DFT results

At the PBEsol+DMFT level, V$_2$Co$_3$Pt (C2, #5) shows a Sommerfeld coefficient of 35.328 mJ/(mol K²).
At the PBEsol+DMFT level, LaPdCuGa (R3m, #160) shows a Sommerfeld coefficient of 5.984 mJ/(mol K²).
According to PBEsol+DMFT, NbWC$_2$ (Pmm2, #25) (SL with (m, n) = (3, 3)) has a Sommerfeld coefficient of 7.452 mJ/(mol K²).
At the PBEsol+DMFT level, a slab cut parallel to the (100) plane of Hf$_2$IrCo$_2$ (thickness ≈ 10 Å, indices referred to the ordered cell, Ni substituted for the outermost Co) shows a Sommerfeld coefficient of 11.365 mJ/(mol K²).
According to PBEsol+DMFT, Y2CuO4 (I4/mmm) has a Sommerfeld coefficient of 3.626 mJ/(mol K²).
Measurements on Ni3Al (Pm-3m) find a Sommerfeld coefficient of 10.74 ×10⁻⁴ k_B/K per atom for Ni3Al (Cu3Au type, zero field, fit with spin-fluctuation term, low-temperature heat capacity). According to PBEsol+DMFT, γ′-Ni3Al (Pm-3m) has a Sommerfeld coefficient of 20.984 mJ/(mol K²).
At the PBEsol+DMFT level, FeCoB$_2$ (P2$_1$/m, #11) (P21/m-type order, 40% pairs of dissimilar atoms) shows a Sommerfeld coefficient of 16.312 mJ/(mol K²).
According to PBEsol+DMFT, VNbCSn (P$\bar{3}$m1, #164) has a Sommerfeld coefficient of 6.096 mJ/(mol K²).
At the PBEsol+DMFT level, ZrTaNbRu3 (P4mm) shows a Sommerfeld coefficient of 14.790 mJ/(mol K²).
According to PBEsol+DMFT, Hf$_2$Nb$_2$CN$_3$ (Cmmm, #65) has a Sommerfeld coefficient of 6.896 mJ/(mol K²).
According to PBEsol+DMFT, Ta$_2$Mo$_2$C$_3$ (C2/m, #12) has a Sommerfeld coefficient of 7.308 mJ/(mol K²).
According to PBEsol+DMFT, V$_2$GaSi (P6$_3$/mmc, #194) has a Sommerfeld coefficient of 12.776 mJ/(mol K²).
According to PBEsol+DMFT, CaRuC (P4/nmm) has a Sommerfeld coefficient of 3.279 mJ/(mol K²).
In experiments on TiN (B1, Fm-3m), the Sommerfeld coefficient is 3.3 mJ/(mol K²) (low-temperature specific heat). According to PBEsol+DMFT, TiN (P-62m) has a Sommerfeld coefficient of 5.578 mJ/(mol K²).
According to PBEsol+DMFT, TiIrPdCu (110) (F$\bar{4}$3m, #216) (4.3-Å-thick slab) has a Sommerfeld coefficient of 5.756 mJ/(mol K²).
At the PBEsol+DMFT level, Fe$_3$S$_4$ (C2/m, #12) shows a Sommerfeld coefficient of 59.906 mJ/(mol K²).